Calculated properties

Q: What does DFT-r2SCAN give for Ag5Au4Sb (space group P-1)?
A: The E_above_hull is 49 meV per atom, the cohesion energy is 3.08 eV atom⁻¹, the D(EF) is 0.24 per eV per atom, the unrenormalised electronic heat capacity coefficient is 5.8 mJ/(mol K²), the theoretical density is 13.27 g/cm3 and the SOC-corrected formation energy is -0.015 eV atom⁻¹.

Experimentally, Ni3Al (L1_2, Pm-3m) has a cohesive energy of 4.62 eV per atom. Experimentally, Ni3Al (Pm-3m) has a density of 7.5 g/cm³. Experimentally, Ni3Al (Cu3Au type, Pm-3m) has a Sommerfeld coefficient of 10.74 ×10⁻⁴ k_B/K per atom (zero field, fit with T^2 ln T spin-fluctuation term, heat capacity).
Task: estimate the DFT-r2SCAN result for Ni3Al (space group Pmmn).
Answer: E_above_hull 46 meV per atom, cohesion energy 4.77 eV atom⁻¹, D(EF) 0.87 per eV per atom, unrenormalised electronic heat capacity coefficient 8.20 mJ/(mol K²) and theoretical density 7.66 g/cm3

Q: What does DFT-r2SCAN give for LaNiGa (space group P2_1/c)?
A: The E_above_hull is 0.0 meV per atom, the cohesion energy is 4.42 eV atom⁻¹, the D(EF) is 0.46 per eV per atom, the unrenormalised electronic heat capacity coefficient is 3.24 mJ/(mol K²) and the theoretical density is 7.13 g/cm3.

Q: What does DFT-r2SCAN give for Y6Mg5Sb (space group Cmmm)?
A: The E_above_hull is 41 meV per atom, the cohesion energy is 3.27 eV atom⁻¹, the D(EF) is 0.78 per eV per atom, the unrenormalised electronic heat capacity coefficient is 22.0 mJ/(mol K²), the theoretical density is 3.97 g/cm3 and the SOC-corrected formation energy is -0.288 eV atom⁻¹.

Task: estimate the DFT-r2SCAN result for La2NiPd3Sb4 (space group P-4m2).
Answer: E_above_hull 42 meV per atom, cohesion energy 4.37 eV atom⁻¹, D(EF) 0.40 per eV per atom, unrenormalised electronic heat capacity coefficient 9.3 mJ/(mol K²), theoretical density 8.46 g/cm3 and SOC-corrected formation energy -0.870 eV atom⁻¹

Q: What does DFT-r2SCAN give for CrMn2AlC (space group P4/mmm)?
A: The E_above_hull is 13 meV per atom, the cohesion energy is 4.38 eV atom⁻¹, the D(EF) is 0.41 per eV per atom, the unrenormalised electronic heat capacity coefficient is 4.85 mJ/(mol K²) and the theoretical density is 5.53 g/cm3.

Q: What does DFT-r2SCAN give for Sc4FePt (space group C2/c)?
A: The E_above_hull is 107 meV per atom, the cohesion energy is 4.87 eV atom⁻¹, the D(EF) is 0.68 per eV per atom, the unrenormalised electronic heat capacity coefficient is 9.60 mJ/(mol K²), the theoretical density is 5.88 g/cm3 and the SOC-corrected formation energy is -0.456 eV atom⁻¹.

Task: estimate the DFT-r2SCAN result for MgCuSi (space group C2/m).
Answer: E_above_hull 82 meV per atom, cohesion energy 3.54 eV atom⁻¹, D(EF) 0.23 per eV per atom, unrenormalised electronic heat capacity coefficient 1.62 mJ/(mol K²) and theoretical density 4.20 g/cm3

Q: What does DFT-r2SCAN give for Ti2Cr4C3As3 (space group C2/c)?
A: The E_above_hull is 101 meV per atom, the cohesion energy is 4.99 eV atom⁻¹, the D(EF) is 0.33 per eV per atom, the unrenormalised electronic heat capacity coefficient is 9.2 mJ/(mol K²) and the theoretical density is 6.38 g/cm3.

Task: estimate the r²SCAN+rVV10 result for Y6SbTe5 (space group C2/m).
Answer: E_above_hull 17 meV per atom, cohesion energy 4.99 eV atom⁻¹, D(EF) 0.50 per eV per atom, unrenormalised electronic heat capacity coefficient 14.2 mJ/(mol K²), theoretical density 6.16 g/cm3 and SOC-corrected formation energy -1.536 eV atom⁻¹

Task: estimate the DFT-r2SCAN result for Yb6Cu23 (space group Fm-3m).
Answer: E_above_hull 33 meV per atom, cohesion energy 3.65 eV atom⁻¹, D(EF) 0.56 per eV per atom, unrenormalised electronic heat capacity coefficient 38.6 mJ/(mol K²), theoretical density 9.59 g/cm3 and SOC-corrected formation energy -0.161 eV atom⁻¹

Task: estimate the DFT-r2SCAN result for CuTi3S6 (space group R-3).
Answer: E_above_hull 32 meV per atom, cohesion energy 4.94 eV atom⁻¹, D(EF) 0.39 per eV per atom, unrenormalised electronic heat capacity coefficient 9.2 mJ/(mol K²) and theoretical density 3.75 g/cm3